Computed values

Compound, Symmetry, System, Method, Remark, Result
V0.75Fe0.25, "Im-3m, No. 229", disordered solid solution, r²SCAN, -, mixing energy -41.2 meV/atom; interaction parameter -0.220 eV per shared site; net spin moment 0.07 μB/atom; density 6.84 g/cm³; volume above Vegard's law -1.6 %
HfS1.487O0.513, "P-3m1, No. 164", disordered solid solution, r2SCAN+rVV10, -, mixing energy 20.5 meV/atom; interaction parameter 0.161 eV per shared site; density 6.12 g/cm³; volume above Vegard's law 6.5 %
Co0.5Fe1.5B, I4/mcm, random alloy, r²SCAN, -, mixing energy -7.1 meV/atom; interaction parameter -0.056 eV per shared site; net spin moment 1.40 μB/atom; density 7.63 g/cm³; volume above Vegard's law -0.2 %
La0.875Y0.125ScO3, "Pnma, No. 62", disordered solid solution, r²SCAN, -, mixing energy 5.2 meV/atom; interaction parameter 0.237 eV per shared site; density 5.68 g/cm³; volume above Vegard's law 0.1 %
Lu0.5Sc0.5Ag4, I4/m, random alloy, r²SCAN, -, mixing energy 1.2 meV/atom; interaction parameter 0.023 eV per shared site; density 9.89 g/cm³; volume above Vegard's law 0.0 %
B0.875Ga0.125N, P63/mmc, random alloy, r2SCAN+rVV10, "The cell didn't keep the structure that is given, since its atoms moved up to 1.2 Å from their sites, so its values are those of a distorted form", mixing energy 112.5 meV/atom; interaction parameter 2.058 eV per shared site; density 2.66 g/cm³; volume above Vegard's law 9.3 %
LaCu0.875Al0.125O3, "R-3c, No. 167", disordered solid solution, r²SCAN, -, mixing energy 9.7 meV/atom; interaction parameter 0.444 eV per shared site; net spin moment 0.00 μB/atom; density 7.15 g/cm³; volume above Vegard's law 0.1 %
Si0.933Ta0.067C, "F-43m, No. 216", disordered solid solution, r²SCAN, -, mixing energy 83.4 meV/atom; interaction parameter 2.681 eV per shared site; net spin moment 0.00 μB/atom; density 3.94 g/cm³; volume above Vegard's law 0.4 %
Zn0.629Ge0.371Te, F-43m, random alloy, r2SCAN+rVV10, "The cell didn't keep the structure that is given, since its atoms moved up to 1.1 Å from their sites and it was strained by 12%, so its values are those of a distorted form", mixing energy -19.9 meV/atom; interaction parameter -0.170 eV per shared site; density 5.57 g/cm³; volume above Vegard's law -4.0 %
Ga0.244Al0.756Sb, F-43m, random alloy, r2SCAN+rVV10, -, mixing energy 2.6 meV/atom; interaction parameter 0.028 eV per shared site; density 4.56 g/cm³; volume above Vegard's law 0.0 %